Simulation summary

With PET-OMat-S (machine-learned potential), we obtain for Mn4PtCo3 in Im-3m a conventional cell volume (Z = 2) of 201.8 Å³.
Calculations on ZnMn2Sr2Sb3 in I4mm with SevenNet-0 (machine-learned potential) yield a unit cell volume of 436.2 Å³ and a number of formula units Z of 2.
With DFT-r2SCAN, we obtain for InAu4 in Imma a conventional cell volume of 371.4 Å³ and a number of formula units Z of 4.
With DFT-r2SCAN, we obtain for AlZnB in P-3m1 a cell volume of 72.12 Å³, a number of atoms in the cell of 6 and a volume per atom of 12.02 Å³.
Calculations on Ca6PbO8 in Fm-3m with DFT-HSE06 yield a volume of the conventional unit cell of 882.0 Å³, a number of formula units Z of 4 and a volume per atom of 14.70 Å³.
With r2SCAN+rVV10, we obtain for (C6H8N2)(C6I2F4) in P-1 a unit-cell volume (Z = 1) of 340.5 Å³ and a volume per atom of 12.16 Å³.
Calculations on Pt2SnS2Se4 in C2 with optB88-vdW yield a cell volume (Z = 2) of 430.7 Å³.
With PET-MAD-S 1.6 (machine-learned potential), we obtain for coloradoite (mercury telluride) a unit-cell volume (Z = 4) of 284.7 Å³.